Simulation summary

r2SCAN meta-GGA run on CuIn (P213) finished: net magnetic moment per formula unit = 0.00 μB
r2SCAN meta-GGA run on Os₅V₃Si (P3m1) finished: net magnetic moment per formula unit = 0.00 μB
r2SCAN meta-GGA run on Co₂CuNaO₄ (P6₃/mmc) finished: net magnetic moment per formula unit = 0.00 μB
DFT (PBE) run on LiGe₄P₃ (Amm2) finished: net magnetic moment per formula unit = 0.00 μB